Computed values

formula  space group  system  theory  surface energy σ [J/m²]
(010)-oriented orthorhombic Rb$_2$S$_3$ surface  Cmc2$_1$, No. 36  outermost layer S, subsurface 2 S  r2SCAN+rVV10  0.4